GaSH (space group P1) / vdW-DF-cx / unit cell volume 116.5 Å³ / number of atoms in the cell 6 / volume per atom 19.42 Å³
RbCuZnTe2 (space group I-4m2) / DFT (r2SCAN) / unit cell volume 284.7 Å³ / number of atoms in the cell 10
VTi2Si2C5 (space group P3m1) / DFT (r2SCAN) / unit cell volume 116.8 Å³ / number of atoms in the cell 10
Ta5Mn4Ni (space group P4/mmm) / DFT (r2SCAN) / unit cell volume 141.6 Å³ / number of atoms in the cell 10
ZrMoS4 (space group P-6m2) / GFN1-xTB (tight binding) (remark: doubtful: it relaxed to a cell whose proportions differ from the given one's by over 8%) / unit cell volume 116.8 Å³ / number of atoms in the cell 6 / volume per atom 19.47 Å³
Ca2PtCuAl4 (space group Pm) / hybrid DFT (HSE06) / unit cell volume 156.9 Å³ / number of atoms in the cell 8 / volume per atom 19.62 Å³
Mg2Cd2HgSe5 (space group R3m) / PET-MAD-S 1.6 (machine-learned potential) / unit cell volume (hexagonal axes) 841.2 Å³ / number of atoms in the cell 30
SrPb5S6 (space group C2/m) / r²SCAN+SOC / unit cell volume (Z = 2) 642.4 Å³